Simulation summary

| compound | space group | theory | ρ × λ (worst axis) [×10⁻¹⁶ Ω m²] | current spin polarization [%] |
|---|---|---|---|---|
| Y5Te | Cm | r²SCAN | 96.5 | 1 |